DFT results

## monoclinic AlZn$_{3}$Ag (space group Cm)
r²SCAN results
bare plasma frequency ω$_{pl}$: 7.91 eV
Fermi velocity v$_{F}$ (rms): 12.0 ×10⁵ m/s
ρ$_{0}$ × λ: 10.0 ×10⁻¹⁶ Ω m²
min. plasma freq.: 6.89 eV
plasma frequency along the direction where it is highest: 8.54 eV
ρ$_{0λ}$ along the best axis: 8.69 ×10⁻¹⁶ Ω m²

## Ba2CrTiSe6 (space group P-3m1)
r²SCAN+rVV10 results
bare plasma frequency ω$_{pl}$: 2.05 eV
Fermi velocity v$_{F}$ (rms): 2.32 ×10⁵ m/s
ρ$_{0}$ × λ: 31.1 ×10⁻¹⁶ Ω m²
min. plasma freq.: 1.44 eV
plasma frequency along the direction where it is highest: 2.29 eV
ρ$_{0λ}$ along the best axis: 26.1 ×10⁻¹⁶ Ω m²

## CoMnFeS4 (space group P4122)
r²SCAN results
bare plasma frequency ω$_{pl}$: 1.72 eV
Fermi velocity v$_{F}$ (rms): 1.88 ×10⁵ m/s
ρ$_{0}$ × λ: 38.5 ×10⁻¹⁶ Ω m²
min. plasma freq.: 1.70 eV
plasma frequency along the direction where it is highest: 1.72 eV
ρ$_{0λ}$ along the best axis: 37.6 ×10⁻¹⁶ Ω m²

## La3RuAg2 (space group P2/m)
r²SCAN results
bare plasma frequency ω$_{pl}$: 3.62 eV
Fermi velocity v$_{F}$ (rms): 4.01 ×10⁵ m/s
ρ$_{0}$ × λ: 16.0 ×10⁻¹⁶ Ω m²
min. plasma freq.: 3.46 eV
plasma frequency along the direction where it is highest: 3.84 eV
ρ$_{0λ}$ along the best axis: 14.7 ×10⁻¹⁶ Ω m²